{"formula": "SnVO4", "sg": "I41md", "xc": "r²SCAN+U", "magnitude of the V spin magnetic moment with spin-orbit coupling [Bohr magnetons]": 0.84}
{"formula": "Mg2NiAu", "sg": "P4/mmm", "xc": "r2SCAN meta-GGA", "magnitude of the Ni spin magnetic moment with spin-orbit coupling [Bohr magnetons]": 0.36}
{"formula": "TlCoInCl6", "sg": "C2", "xc": "r²SCAN+U+rVV10", "magnitude of the Co spin magnetic moment with spin-orbit coupling [Bohr magnetons]": 2.68}
{"formula": "NaHgCrCl₆", "sg": "P3̄1c", "xc": "r²SCAN+U+rVV10", "magnitude of the Cr spin magnetic moment with spin-orbit coupling [Bohr magnetons]": 2.74}
{"formula": "Cs₂NpCl₄F₂", "sg": "C2/m", "xc": "r²SCAN+rVV10", "magnitude of the Np spin magnetic moment with spin-orbit coupling [Bohr magnetons]": 2.37, "net spin magnetic moment including spin–orbit interaction [μB per formula unit]": 2.87}
{"formula": "Na5UTe5", "sg": "C2/m", "xc": "r²SCAN+rVV10", "magnitude of the U spin magnetic moment with spin-orbit coupling [Bohr magnetons]": 1.55}
{"formula": "Na4CrNp3N8", "sg": "C2/m", "xc": "r2SCAN meta-GGA", "magnitude of the Cr spin magnetic moment with spin-orbit coupling [Bohr magnetons]": 2.51, "magnitude of the N spin magnetic moment with spin-orbit coupling [Bohr magnetons]": 0.13, "net spin magnetic moment including spin–orbit interaction [μB per formula unit]": 6.68}
{"formula": "SrIr₃Cu₂", "sg": "P6/mmm", "xc": "r2SCAN meta-GGA", "magnitude of the Ir spin magnetic moment with spin-orbit coupling [Bohr magnetons]": 0.28}
{"formula": "AgPdSnS₄", "sg": "Imma", "xc": "r2SCAN meta-GGA", "magnitude of the Pd spin magnetic moment with spin-orbit coupling [Bohr magnetons]": 0.15}
{"formula": "Na3YbF7", "sg": "Cm", "xc": "r2SCAN meta-GGA", "magnitude of the Yb spin magnetic moment with spin-orbit coupling [Bohr magnetons]": 1.23, "net spin magnetic moment including spin–orbit interaction [μB per formula unit]": 1.91}
{"formula": "TlCrSnS₄", "sg": "Pm", "xc": "r²SCAN+rVV10", "magnitude of the Cr spin magnetic moment with spin-orbit coupling [Bohr magnetons]": 2.75}
{"formula": "AgHgNiF6", "sg": "C2/c", "xc": "r²SCAN+U", "magnitude of the Ag spin magnetic moment with spin-orbit coupling [Bohr magnetons]": 0.54, "magnitude of the Ni spin magnetic moment with spin-orbit coupling [Bohr magnetons]": 1.69}
{"formula": "La₂Pu₂O₇", "sg": "Fd3̄m", "xc": "r²SCAN+U", "magnitude of the Pu spin magnetic moment with spin-orbit coupling [Bohr magnetons]": 3.39, "net spin magnetic moment including spin–orbit interaction [μB per formula unit]": 7.69}
{"formula": "CoPdPtAu", "sg": "P4mm", "xc": "r2SCAN meta-GGA", "magnitude of the Co spin magnetic moment with spin-orbit coupling [Bohr magnetons]": 2.30, "magnitude of the Pd spin magnetic moment with spin-orbit coupling [Bohr magnetons]": 0.27, "magnitude of the Pt spin magnetic moment with spin-orbit coupling [Bohr magnetons]": 0.33}
{"formula": "Li₂CuNpSe₄", "sg": "P2/m", "xc": "r2SCAN meta-GGA", "magnitude of the Cu spin magnetic moment with spin-orbit coupling [Bohr magnetons]": 0.31, "magnitude of the Np spin magnetic moment with spin-orbit coupling [Bohr magnetons]": 2.82, "net spin magnetic moment including spin–orbit interaction [μB per formula unit]": 1.95}
{"formula": "Na2HgZnF8", "sg": "P-1", "xc": "r2SCAN meta-GGA", "magnitude of the Hg spin magnetic moment with spin-orbit coupling [Bohr magnetons]": 0.32, "magnitude of the Zn spin magnetic moment with spin-orbit coupling [Bohr magnetons]": 0.30, "magnitude of the F spin magnetic moment with spin-orbit coupling [Bohr magnetons]": 0.16}